DFT results

| Compound | Symmetry | observed | Theory | Remark | Magnetic moment [μB per atom] |
|---|---|---|---|---|---|
| AlRhO2 | No. 194 | - | r2SCAN | - | 0.09 |
| Ti6Nb2CN7 | R-3m | - | r2SCAN | - | 0.00 |
| NpP | No. 187 | - | r²SCAN-L | - | 1.99 |
| EuHg5 | Cmmm | - | r2SCAN | - | 0.00 |
| In2MoO5 | Pnma | - | r²SCAN+U | - | 0.00 |
| alpha-LiErO2 | - | - | r2SCAN | 4f moments left out | 0.00 |
| AlV2F9 | No. 164 | - | r²SCAN+U | - | 0.00 |
| cementite (Fe3C) | Pnma | saturation moment per atom 1.2 μB (cementite, 291 K, average per Fe atom at 18 C) | r²SCAN+rVV10 | - | 1.73 |
| chalcopyrite LiGaTe2 | I-42d | - | r2SCAN | - | 0.00 |
| La2Fe3Al9 | C2/c | - | r2SCAN | - | 0.11 |
| La3GaCrS7 | P63 | - | r2SCAN | - | 0.00 |
| Co3Zn | No. 187 | - | optB86b-vdW | - | 1.05 |